First-principles data

intermetallic Ta₄FeZn (space group P4/mcc) by DFT (r2SCAN) → E_hull 67 meV/atom, E_coh per atom 6.34 eV atom⁻¹, total DOS at the Fermi energy 0.77 per eV per atom, Sommerfeld constant without mass enhancement 10.92 mJ/(mol K²), crystallographic density Dx 14.43 g/cm3, spin-orbit-corrected formation energy per atom -0.026 eV atom⁻¹
intermetallic La₅AuZn₂ (space group I4/mcm) by DFT (r2SCAN) → E_hull 42 meV/atom, E_coh per atom 3.62 eV atom⁻¹, total DOS at the Fermi energy 1.07 per eV per atom, Sommerfeld constant without mass enhancement 20.24 mJ/(mol K²), crystallographic density Dx 7.18 g/cm3, spin-orbit-corrected formation energy per atom -0.379 eV atom⁻¹
Sr₂CuGeSi₂ (space group Fmmm) by DFT (r2SCAN) → E_hull 0.0 meV/atom, E_coh per atom 4.02 eV atom⁻¹, total DOS at the Fermi energy 0.12 per eV per atom, Sommerfeld constant without mass enhancement 1.74 mJ/(mol K²), crystallographic density Dx 4.42 g/cm3
Mn₃SeS₃ (space group I4̄3m) by DFT (r2SCAN) → E_hull 51 meV/atom, E_coh per atom 3.92 eV atom⁻¹, total DOS at the Fermi energy 0.29 per eV per atom, Sommerfeld constant without mass enhancement 4.83 mJ/(mol K²), crystallographic density Dx 4.27 g/cm3
intermetallic Ti₃NbAl₂ (space group P3̄m1) by DFT (r2SCAN) → E_hull 1 meV/atom, E_coh per atom 4.97 eV atom⁻¹, total DOS at the Fermi energy 0.98 per eV per atom, Sommerfeld constant without mass enhancement 13.86 mJ/(mol K²), crystallographic density Dx 4.85 g/cm3
intermetallic Pd₃Au₂Bi₂ (space group C2/m) by DFT (r2SCAN) → E_hull 75 meV/atom, E_coh per atom 3.53 eV atom⁻¹, total DOS at the Fermi energy 0.31 per eV per atom, Sommerfeld constant without mass enhancement 5.18 mJ/(mol K²), crystallographic density Dx 13.92 g/cm3, spin-orbit-corrected formation energy per atom -0.074 eV atom⁻¹
intermetallic LuPdGa₂ (space group Cmcm) by DFT (r2SCAN) → E_hull 0.0 meV/atom, E_coh per atom 4.34 eV atom⁻¹, total DOS at the Fermi energy 0.34 per eV per atom, Sommerfeld constant without mass enhancement 3.20 mJ/(mol K²), crystallographic density Dx 9.91 g/cm3
intermetallic Ba₂Zn₃Ga₅ (space group Ibam) by DFT (r2SCAN) → E_hull 20 meV/atom, E_coh per atom 2.68 eV atom⁻¹, total DOS at the Fermi energy 0.35 per eV per atom, Sommerfeld constant without mass enhancement 8.2 mJ/(mol K²), crystallographic density Dx 6.19 g/cm3
intermetallic Mg₅Ga₂Al (space group P6₃/mmc) by DFT (r2SCAN) → E_hull 83 meV/atom, E_coh per atom 2.27 eV atom⁻¹, total DOS at the Fermi energy 0.27 per eV per atom, Sommerfeld constant without mass enhancement 5.04 mJ/(mol K²), crystallographic density Dx 2.84 g/cm3
L12 CoPt₃, uniaxial strain ∥ [001]: -1% by PBEsol+DMFT → linear specific heat coefficient γ 75.76 mJ/(mol K²)
CdAlSbTe (space group Pmn2₁) by r2SCAN+rVV10, harmonic, at constant volume → r²SCAN-calculated harmonic lattice heat capacity Cv at 298 K 94.0 J/(mol K)
strontium copper manganese telluride SrCuMnTe₃ (space group P2₁/m) by r2SCAN+rVV10 → E_hull 74 meV/atom, E_coh per atom 3.67 eV atom⁻¹, total DOS at the Fermi energy 0.58 per eV per atom, Sommerfeld constant without mass enhancement 8.16 mJ/(mol K²), crystallographic density Dx 5.95 g/cm3, spin-orbit-corrected formation energy per atom -0.823 eV atom⁻¹
strontium tin ruthenium oxide Sr₄SnRuO₈ (space group P4/mmm) by PBEsol+DMFT at 600 K → magnetic-ion PDOS normalized to the total DOS at the poorer DMFT gap edge (0 when the gap is absent or determined by a wide band) 0.00 %, electronic heat capacity coefficient by DMFT 29 mJ/(mol K²)
TiRh2Al3, (110) film, about 8 Å thick (on the ordered crystal's own axes) by PBEsol+DMFT → linear specific heat coefficient γ 11.946 mJ/(mol K²)
intermetallic Sc₂Cu₂Zn₁₅ (space group R3̄m) by DFT (r2SCAN) → E_hull 21 meV/atom, E_coh per atom 2.20 eV atom⁻¹, total DOS at the Fermi energy 0.36 per eV per atom, Sommerfeld constant without mass enhancement 16.1 mJ/(mol K²), crystallographic density Dx 7.16 g/cm3
Sr₂NiO₃Br (space group P4/nmm) by PBEsol+DMFT → linear specific heat coefficient γ 33.642 mJ/(mol K²)